compound  space group  case  theory  remark  result
NdMn₂Si₂  I4/mmm  (103) slab, Mn-terminated, with Si beneath  r2SCAN  4f moments left out  local moment on the manganese atoms nearest the surface 3.84 μB
orthorhombic Mo₂NiB₂  -  -  r2SCAN  -  net magnetic moment μ 0.00 μB/atom
PdPt₂Ga₂  R3̄m  -  r2SCAN  -  V_zz at the Pd nucleus -2.60 ×10²¹ V/m²; palladium electric field gradient (EFG) asymmetry parameter 0.00; magnitude of the Pd quadrupole coupling constant 41.6 MHz; highest nuclear quadrupole resonance frequency of palladium 12.5 MHz; V_zz at the Ga nucleus 6.97 ×10²¹ V/m²; gallium electric field gradient (EFG) asymmetry parameter 0.00
amorphous germanium-sulfur (38 at.% Ge and 62 at.% S)  -  -  r²SCAN+rVV10  a learned potential made the glass; this method failed its lab check; its conductivities tend to be low  AF thermal conductivity at 100 K 0.178 W/m-K; AF thermal conductivity at 150 K 0.202 W/m-K; AF thermal conductivity at 200 K 0.216 W/m-K; AF thermal conductivity at 250 K 0.224 W/m-K; AF thermal conductivity at 400 K 0.234 W/m-K; AF thermal conductivity at 500 K 0.236 W/m-K
AlPbP  R3m  -  SevenNet-0 (machine-learned potential)  -  G_VRH 13.91 GPa; polycrystalline Young's modulus (Hill) 38.36 GPa; elastic stiffness coefficient c11 78.63 GPa; elastic stiffness coefficient c12 44.52 GPa; elastic stiffness coefficient c13 35.43 GPa; elastic stiffness coefficient c33 86.39 GPa
Lu₃Os₄Si₁₃  Pm3̄n  -  r2SCAN  -  density 8.27 g/cc; decomposition energy ΔE_d (compound minus competing phases) 113 meV per atom; cohesion energy 5.74 eV per atom; density of states at the Fermi level 0.25 per eV per atom
Cs2RuBr5Cl  I4mm  -  r²SCAN+rVV10  -  magnitude of the Ru quadrupole coupling constant 218 MHz; highest nuclear quadrupole resonance frequency of ruthenium 65.5 MHz; V_zz at the Cl nucleus 16.2 ×10²¹ V/m²; chlorine electric field gradient (EFG) asymmetry parameter 0.00; magnitude of the Cl quadrupole coupling constant 31.9 MHz; highest nuclear quadrupole resonance frequency of chlorine 16.0 MHz
Ca₃MgPd₈  R3m  -  r2SCAN  -  ρ × λ (worst axis) 15.2 ×10⁻¹⁶ Ω m²
La₄N₂Se₃  C2/c  N interstitial (Nᵢ)  r²SCAN+rVV10 with HSE06 band edges  further charges may be stable  zero-phonon line energy E_ZPL for capture of a hole by the defect with charge 0 1.32 eV; Franck–Condon shift for hole capture at charge 0 0.93 eV; average phonon energy for hole capture in charge state 0 50 meV; classical energy barrier for hole capture by multiphonon emission at charge 0 0.04 eV
CdSc2Se4  Fd-3m  Co on Sc's site, in the growth that favours it most  r²SCAN+rVV10 with HSE06 band edges  -  formation energy (charge 0, Fermi level at VBM) 0.98 eV; formation energy (charge -1, Fermi level at VBM) 1.77 eV
ZnCrPa₂O₈  C2/m  -  r2SCAN  -  Pa 5f orbital occupancy per atom 1.5; occupied Pa 5f band centre relative to the VBM -2.43 eV; O 2p orbital occupancy per atom 4.7; occupied O 2p band centre relative to the VBM -2.84 eV
Ca₂Ni₄PtGe₃  P4̄m2  -  r2SCAN  -  V/N 16.2 Å³ per atom